Calculated properties

We ran r²SCAN on VP2 [C2/m] and found that its mean distance between the vanadium site and the 11 closest atoms is 2.603 angstrom.

When a Re atom occupying a Cr lattice site (Re_{Cr}) in C11b AlCr2 (sublattice concentration 1/18) is calculated with r²SCAN-L, the substitution energy E_sub is -0.30 eV.

When VNp2K3Se6 [C2/m] is calculated with r²SCAN+rVV10, the average volume per atom is 27.9 A^3/atom.

When Ra2Lu(BO3)2Cl [P21/m] is calculated with r²SCAN, the average volume per atom is 16.4 A^3/atom.

When a Se-on-Bi antisite (Se_{Bi}) in kawazulite (Bi2Te2Se) is calculated with r²SCAN+rVV10 with HSE06 band edges, the zero-phonon line for electron capture in charge state +1 is 0.42 eV, the relaxation energy for electron capture in charge state +1 is 0.49 eV, the average phonon energy for electron capture in charge state +1 is 7 meV, the lower bound on the Huang–Rhys factor S for electron capture in charge state +1 is 69.3 and the configuration-coordinate crossing-point barrier for electron capture by the +1 charge state is 0.00 eV.

When CdVCe2As2O2 [P-4m2] is calculated with r²SCAN, the formation energy per atom is -1.95 eV atom⁻¹.

When ZnNiCa2 [Amm2] is calculated with r²SCAN, the interband contribution to ε_2 at 0.5 eV is 46, the interband contribution to ε_2 at 0.75 eV is 40, the interband contribution to ε_2 at 1 eV is 24, the interband contribution to ε_2 at 1.25 eV is 21, the interband contribution to ε_2 at 1.5 eV is 16 and the interband contribution to ε_2 at 2 eV is 14.

We ran r²SCAN on Cu5Rh [R32] and found that its distance between nearest copper atoms is 2.54 angstrom and its minimum Rh–Cu interatomic distance is 2.56 angstrom.

When the Zn0.875Cd0.125S/ZnS0.875Se0.125 interface, strained to ZnS0.875Se0.125 (001) is calculated with HSE06+SOC, the conduction band offset of the second layer with respect to the first layer is 0.164 eV, the valence band offset of the first layer with respect to the second layer is -0.120 eV, the computed bandgap of the first layer is 3.134 eV and the computed bandgap of the second layer is 3.178 eV.

When Co2ThSi2 [I4/mmm] is calculated with GGA-PBEsol, the density ρ is 8.85 g/cm³, the decomposition energy (negative if stable) is -57 meV/atom and the electronic DOS g(E_F) is 0.67 per eV per atom.

When OsSc4Cl4 [C2/c] is calculated with r²SCAN+SOC (remark: The undoped crystal's own electrons and holes change the coefficient by 10 μV/K or more up to 10¹⁸ per cm³ at 600 K and up to 10²⁰ at 900 K, and the second set's often at heavier doping and lower temperature too. Those values hang on the gap, and on giving electrons and holes the same relaxation time. r2SCAN usually makes a gap too narrow. HSE06 gives these bands a gap of 1.30 eV), the undoped Seebeck coefficient at 600 K in the density-of-states scattering model is 493 μV K⁻¹ and the undoped Seebeck coefficient at 900 K in the density-of-states scattering model is 398 μV K⁻¹.

When a (001) slab of VMg2O4 [I41/amd] (terminated by half a layer of Mg2O4 over V and Mg2O4, from the bulk band edges) is calculated with r²SCAN+U, the surface electron affinity (EA) is 4.10 eV.

When a Mg atom occupying an Al lattice site (Mg_{Al}) in AlCdSbS [R3m] (in the growth regime where the defect forms most readily) is calculated with r²SCAN+rVV10 with HSE06 band edges, the defect formation energy E^f for a mid-gap Fermi level is 1.83 eV.

We ran r²SCAN on Ca2ZrS4 [Pbam] and found that its Zr NQCC (absolute value) is 27.1 MHz and its highest NQR transition frequency for Zr is 7.97 MHz.

We ran HSE on C16H12MnN2O4 [P-1] and found that its electronic part of the relative permittivity (ε_el) is 3.18, its optical index n is 1.78, its optical birefringence is 0.483, its below-gap reflectance is 0.079 and its electronic part of the polarisability (α_el) is 32.9 Å³ per formula unit.

We ran r²SCAN on SnLa4 [Imma] and found that its EFG V_zz (Sn) is -1.74 ×10²¹ V/m² and its η_Q(Sn) is 0.56.

When Cu2MgSrAs2 [P-3m1] is calculated with SCAN (remark: doubtful: it includes the strain energy of another functional's geometry), the formation energy per atom is -0.67 eV atom⁻¹.

We ran r²SCAN+rVV10 on amorphous B0.58Ca0.37Al0.05OxNy (N/(N+O) = 0.44) (remark: a learned potential made the glass) and found that its specific heat capacity in the harmonic approximation at 500 K is 1.04 J/g·K and its specific heat capacity in the harmonic approximation at 600 K is 1.10 J/g·K.

When TlCdMoF7 [Cmcm] is calculated with r²SCAN+U, the computed E_gap is 3.39 eV.

We ran r²SCAN on CaSeO4 [I41/amd] and found that its average Bader volume per Ca atom is 11.5 Å³, its average Bader volume per Se atom is 8.0 Å³ and its average Bader volume per O atom is 15.7 Å³.

We ran r²SCAN on ZnCuRu2 [P4mm] and found that its average QTAIM charge of Ru is -0.08 e, its average QTAIM charge of Cu is -0.06 e and its average QTAIM charge of Zn is 0.22 e.

We ran r²SCAN on GaAg2NaF6 [P21/c] and found that its occupation n_2p per F atom is 5.6 and its centre of gravity of the occupied F 2p states with respect to the top of the valence band is -3.57 eV.

When AuIrBa2Ge [P4/nmm] is calculated with r²SCAN, the minimum Ir–Ge interatomic distance is 2.51 angstrom, the minimum Ba–Au interatomic distance is 3.12 angstrom and the minimum Ba–Ge interatomic distance is 3.43 angstrom.

We ran r²SCAN+rVV10 and r²SCAN on alpha-BiBr and found that its Fröhlich polaron constant α of conduction electrons is 0.991, its e⁻ polaron binding energy is 13 meV, its polaron effective mass m*_p (electron) is 0.26 m₀, its hole Fröhlich parameter α_h is 1.54, its hole-polaron binding energy E_b is 21 meV and its effective mass of the hole polaron is 0.69 m₀.